DFT results

F4Si (I-43m) by HSE06+D3 → ρ_calc 2.166 g/cm3, average nearest-neighbor distance 1.564 Å; vs measured: density = 2.12 g/cm³ (cubic)
Mg2Sn2AsP3 (C2) by r2SCAN+rVV10 → ρ_calc 3.71 g/cm3, formation energy ΔE_cp relative to the most competing phases 2 meV per atom, atomisation energy per atom 3.44 eV per atom
amorphous Ta53Ti36Ge11 oxide by r2SCAN+rVV10 (remark: a learned potential made the glass) → volumetric mass density 6.157 g/cm3, Young modulus 97.293 GPa, avg. CN of cations 5.456, average bond distance 1.929 Å, formation energy E_f -2.971 eV per atom
Bi2S2Se (R3m) by r2SCAN+rVV10 → ρ_calc 6.88 g/cm3, formation energy ΔE_cp relative to the most competing phases 17 meV per atom, atomisation energy per atom 3.22 eV per atom